GeK2Na2PbZn2 (Pmmn) by r2SCAN+rVV10 => volume of the unit cell 460.5 Å³, number of atoms in the cell 16, volume per atom 28.78 Å³
Co3NiSn2 (P-3m1) by r²SCAN => conventional cell volume 83.46 Å³, number of atoms in the cell 6